With r²SCAN, we obtain for GdNiSi2 [Cmcm] an unscreened free-carrier plasma energy ħω_p of 4.54 eV, a minimum unscreened plasma energy over polarizations of 3.52 eV, a lowest bulk plasmon energy of 16.84 eV, a solar absorptance αs (opaque) of 46 %, a T_lum (film thickness 10 nm) of 28 % and a width of the photon-energy range with hyperbolic dispersion of 0.00 eV.

Calculations on HfTiFeCo [F-43m] with r²SCAN yield an unscreened free-carrier plasma energy ħω_p of 4.43 eV, a lowest bulk plasmon energy of 15.23 eV, a solar absorptance αs (opaque) of 46 %, a T_lum (film thickness 10 nm) of 19 % and an average interband contribution to Im(ε) in the 800–2500 nm range of 17.

Calculations on La4B4Cl5 [C2/m] with r²SCAN yield an unscreened free-carrier plasma energy ħω_p of 1.91 eV, a minimum unscreened plasma energy over polarizations of 0.37 eV, a lowest bulk plasmon energy of 1.64 eV, a width of the transparent window on the high-energy side of the plasmon of 0.00 eV, a solar absorptance αs (opaque) of 69 % and a T_lum (film thickness 10 nm) of 56 %.

With r²SCAN, we obtain for Sc2Hf2Sn2C [I4/mmm] an unscreened free-carrier plasma energy ħω_p of 2.59 eV, a minimum unscreened plasma energy over polarizations of 2.35 eV, a lowest bulk plasmon energy of 16.24 eV, a solar absorptance αs (opaque) of 52 %, a T_lum (film thickness 10 nm) of 25 % and a width of the photon-energy range with hyperbolic dispersion of 0.00 eV.

Calculations on RhPtSn2 [P-3m1] with r²SCAN yield an unscreened free-carrier plasma energy ħω_p of 7.13 eV, a minimum unscreened plasma energy over polarizations of 5.39 eV, a lowest bulk plasmon energy of 15.19 eV, a negative of the ratio of the real to the imaginary part of the permittivity at 633 nm of 0.93 and a solar absorptance αs (opaque) of 36 %.

Calculations on TmRh3B2 [P6/mmm] with r²SCAN yield an unscreened free-carrier plasma energy ħω_p of 4.93 eV, a minimum unscreened plasma energy over polarizations of 2.88 eV, a lowest bulk plasmon energy of 13.02 eV, a negative of the ratio of the real to the imaginary part of the permittivity at 633 nm of 0.11, a solar absorptance αs (opaque) of 40 % and a T_lum (film thickness 10 nm) of 29 %.

With r²SCAN, we obtain for SrRh6SiSb3 [P-6m2] an unscreened free-carrier plasma energy ħω_p of 3.10 eV, a minimum unscreened plasma energy over polarizations of 3.02 eV, a lowest bulk plasmon energy of 17.83 eV, a solar absorptance αs (opaque) of 46 %, a T_lum (film thickness 10 nm) of 22 % and a width of the photon-energy range with hyperbolic dispersion of 0.00 eV.

With r²SCAN, we obtain for Zr2Ir3Al [P63/mmc] an unscreened free-carrier plasma energy ħω_p of 3.63 eV, a minimum unscreened plasma energy over polarizations of 3.38 eV, a lowest bulk plasmon energy of 18.37 eV, a negative of the ratio of the real to the imaginary part of the permittivity at 633 nm of 0.07, a solar absorptance αs (opaque) of 40 % and a T_lum (film thickness 10 nm) of 20 %.

Calculations on Sr2RuRh3Si4 [P-4m2] with r²SCAN yield an unscreened free-carrier plasma energy ħω_p of 3.73 eV, a minimum unscreened plasma energy over polarizations of 3.40 eV, a lowest bulk plasmon energy of 14.48 eV, a solar absorptance αs (opaque) of 49 %, a T_lum (film thickness 10 nm) of 34 % and a width of the photon-energy range with hyperbolic dispersion of 0.00 eV.

Calculations on Sr2Pd2Al [Fdd2] with r²SCAN yield an unscreened free-carrier plasma energy ħω_p of 2.48 eV, a minimum unscreened plasma energy over polarizations of 1.95 eV, a lowest bulk plasmon energy of 7.34 eV, a negative of the ratio of the real to the imaginary part of the permittivity at 633 nm of 0.67, a solar absorptance αs (opaque) of 39 % and a T_lum (film thickness 10 nm) of 42 %.

With r²SCAN, we obtain for CaMg2CuAu4 [R-3m] an unscreened free-carrier plasma energy ħω_p of 5.52 eV, a minimum unscreened plasma energy over polarizations of 4.16 eV, a negative of the ratio of the real to the imaginary part of the permittivity at 633 nm of 1.2, a solar absorptance αs (opaque) of 27 %, a T_lum (film thickness 10 nm) of 33 % and a width of the photon-energy range with hyperbolic dispersion of 0.00 eV.

With r²SCAN, we obtain for CaCuGe3 [C2/m] an unscreened free-carrier plasma energy ħω_p of 4.42 eV, a minimum unscreened plasma energy over polarizations of 2.45 eV, a lowest bulk plasmon energy of 14.99 eV, a solar absorptance αs (opaque) of 40 %, a T_lum (film thickness 10 nm) of 24 % and a width of the photon-energy range with hyperbolic dispersion of 0.00 eV.

With r²SCAN, we obtain for BaLaAu2 [P21/m] an unscreened free-carrier plasma energy ħω_p of 2.89 eV, a minimum unscreened plasma energy over polarizations of 2.64 eV, a lowest bulk plasmon energy of 10.43 eV, a negative of the ratio of the real to the imaginary part of the permittivity at 633 nm of 0.51, a solar absorptance αs (opaque) of 43 % and a T_lum (film thickness 10 nm) of 45 %.

With r²SCAN, we obtain for Sc5Mg2Rh2Pd [P4/mbm] an unscreened free-carrier plasma energy ħω_p of 2.67 eV, a minimum unscreened plasma energy over polarizations of 2.04 eV, a lowest bulk plasmon energy of 11.67 eV, a negative of the ratio of the real to the imaginary part of the permittivity at 633 nm of 0.35, a solar absorptance αs (opaque) of 41 % and a T_lum (film thickness 10 nm) of 34 %.

With r²SCAN, we obtain for LaRuGa2 [Pnma] an unscreened free-carrier plasma energy ħω_p of 1.69 eV, a minimum unscreened plasma energy over polarizations of 1.09 eV, a lowest bulk plasmon energy of 14.41 eV, a solar absorptance αs (opaque) of 47 %, a T_lum (film thickness 10 nm) of 21 % and a width of the photon-energy range with hyperbolic dispersion of 0.00 eV.

With r²SCAN, we obtain for SrPdGa2Ge [Imm2] an unscreened free-carrier plasma energy ħω_p of 4.79 eV, a minimum unscreened plasma energy over polarizations of 4.63 eV, a lowest bulk plasmon energy of 13.56 eV, a solar absorptance αs (opaque) of 45 %, a T_lum (film thickness 10 nm) of 22 % and a width of the photon-energy range with hyperbolic dispersion of 0.00 eV.